DFT results

C22H28I2N4O2PtS2 (space group P-1, #2) / r²SCAN+rVV10 shifted to the HSE06 gap / principal refractive index at 589 nm (41° from a) 1.78 / principal refractive index at 589 nm (40° from b) 2.00 / refractive index at 589 nm at 18° to the c axis 2.02
Eu2TiO5 (space group Pnma, #62), calculated at 600 K / DFT (r2SCAN) / median speed of heat-carrying phonons along the highest-κ direction 2.6 km/s / median heat-carrier lifetime in the most thermally conductive direction 5.9 ps
dirubidium oxalate (space group Pbam, #55) / r²SCAN shifted to the HSE06 gap / RI (long-wavelength limit) 1.57 / ε∞ 2.47 / index of refraction at 589 nm 1.59 / long-wavelength birefringence 0.187 / Δn at 589 nm 0.200 / reciprocal dispersive power 57
CoMn2O6 (space group Cmce, #64) / r²SCAN+U+rVV10 / shortest Co–O bond length 1.88 Å / shortest Mn–O bond length 1.90 Å
MoRh2Pt6 (space group P42/mnm, #136) / DFT (r2SCAN) / small-sphere absorption in water over the 400–700 nm range 7.6 μm²/μm³ / small-sphere absorption in water over the 700–1350 nm range 1.9 μm²/μm³
Th3P4-type trizirconium tetranitride, biaxial ε∥ = -2%, (001) plane / DFT (r2SCAN) / lowest optical-branch frequency at the BZ center (negative for an imaginary mode) 138.1 cm-1
Co2NiGe (space group I4/mmm, #139) / DFT (r2SCAN) / imaginary part of the dielectric constant due to interband transitions at 0.5 eV 43 / imaginary part of the dielectric constant due to interband transitions at 0.75 eV 32 / imaginary part of the dielectric constant due to interband transitions at 1 eV 25 / imaginary part of the dielectric constant due to interband transitions at 1.25 eV 23 / imaginary part of the dielectric constant due to interband transitions at 1.5 eV 22 / imaginary part of the dielectric constant due to interband transitions at 2 eV 21
Ba2YPuO6 (space group C2/m, #12) / hybrid DFT (HSE06) / computed VBM–CBM gap 3.11 eV